First-principles data

Y$_{2}$SiS in I4$_{1}$/amd, tetragonal | vdW-DF2 | cell volume per atom 24.6 A^3/atom
ordered Sc$_{0.25}$Al$_{0.75}$N in Pmn2$_{1}$, orthorhombic | DFT (PBEsol) | cell volume per atom 11.3 A^3/atom